crystal  symmetry  case  functional  remark  result
Zr₆TaIn₅  Cmmm  -  r2SCAN meta-GGA  -  zz component of the Ta electric-field-gradient tensor in its principal axis system -8.84 ×10²¹ V/m²; (Vxx − Vyy)/Vzz at the Ta site 0.51; magnitude of the Ta quadrupole coupling constant 677 MHz; maximum tantalum nuclear quadrupole resonance (NQR) frequency 141 MHz
MgCdO₂  R3m  -  r2SCAN meta-GGA  -  calculated energy gap 1.2 eV
glassy In₂₁Ga₁₄.₁W₃.₁O₆₁.₈  -  -  r2SCAN with HSE06's shift  a learned potential made the glass  calculated optical band gap (Tauc) 3.048 eV; RI at 633 nm 2.048
BaAu₂Al  Pnma  -  r2SCAN meta-GGA  -  mean atomic volume 25 Å3/atom
Y₃ScIn₂  Cmmm  -  r2SCAN meta-GGA  -  magnitude of the In quadrupole coupling constant 83.6 MHz; maximum indium nuclear quadrupole resonance (NQR) frequency 13.2 MHz
RbZrS₂F  P2₁/m  -  r2SCAN+rVV10  -  4p orbital population per Rb atom (occupied states) 6.0; normalized first moment of the occupied Rb 4p projected density of states about the VBM -9.57 eV; 4d orbital population per Zr atom (occupied states) 2.3; normalized first moment of the occupied Zr 4d projected density of states about the VBM -3.14 eV; 3p orbital population per S atom (occupied states) 4.8; normalized first moment of the occupied S 3p projected density of states about the VBM -1.57 eV
La₂Mo₂O₇  I4₁/a  -  r2SCAN+U shifted to the HSE06 gap  -  RI at 589 nm (polarization ⊥ c) 2.28; refractive index along the c axis at 589 nm 2.39
TaWCo3Cu  R3m  -  MACE-MPA-0 (machine-learned potential)  -  bulk modulus B0 231 GPa
MgNi3B  Pm-3m  -  r2SCAN meta-GGA  -  Im ε_inter at ħω = 0.5 eV 41; Im ε_inter at ħω = 0.75 eV 41; Im ε_inter at ħω = 1 eV 35; Im ε_inter at ħω = 1.25 eV 33; Im ε_inter at ħω = 1.5 eV 24; Im ε_inter at ħω = 2 eV 15
GaBAl3N5  Cm  -  MS-B86bl  -  heat of formation -0.9 eV per atom
glassy Zr₁₇.₂Ti₁₀.₃Bi₆.₉O₆₅.₅  -  -  r2SCAN+rVV10  a learned potential made the glass  Cahill-Pohl minimum thermal conductivity at 300 K 0.96 W/m-K; high-T Cahill-Watson-Pohl minimum thermal conductivity 1.1 W/m-K; speed of sound (longitudinal) 5.21 km s⁻¹; transverse sound velocity 2.71 km s⁻¹
Ge₅Si₂C  P3m1  -  mBEEF  -  mean atomic volume 19 Å3/atom
Cd₃ZnO₄  Cmmm  holes  HSE06+SOC  -  maximum S²σ/τ at 300 K 32 ×10¹⁰ W/(m K² s); maximum S²σ/τ at 600 K 88 ×10¹⁰ W/(m K² s); maximum S²σ/τ at 900 K 130 ×10¹⁰ W/(m K² s)
Y₃GaO(010) surface  Cmcm  terminated by half a layer of O, with Y beneath  r2SCAN meta-GGA  -  isotropic surface stress f (tensile positive) -0.1 N/m
BaCaPb  Pnma  electrons  r2SCAN+SOC  The undoped crystal's own electrons and holes change the coefficient by 10 μV/K or more up to 10¹⁹ per cm³ at 600 K and up to 10²⁰ at 900 K, and the second set's often at heavier doping and lower temperature too. Those values hang on the gap, and on giving electrons and holes the same relaxation time. r2SCAN usually makes a gap too narrow  maximum S²σ/τ at 600 K 14 ×10¹⁰ W/(m K² s); maximum S²σ/τ at 900 K 21 ×10¹⁰ W/(m K² s)
Y6RhBi2  P-62m  -  r2SCAN+rVV10  -  bulk modulus B0 65 GPa